Calculated properties

r2SCAN meta-GGA run on PaPd3Na4O8 [C2/m] finished: net spin moment μ_S from a spin-orbit calculation = 0.99 μB per formula unit